DFT results

Crystal; Symmetry; Method; Remark; Result
tetragonal Ga2MnTi5; I4/mmm; DFT-r2SCAN; -; "E_hull 93 meV/atom; cohesive energy 4.32 eV atom⁻¹; density of states at the Fermi level 0.49 per eV per atom; γ_bare 9.12 mJ/(mol K²); density ρ 5.80 g/cm3"
triclinic Cr3NiP4; P-1; PBEsol+DMFT; not the ground state; γel 34.352 mJ/(mol K²)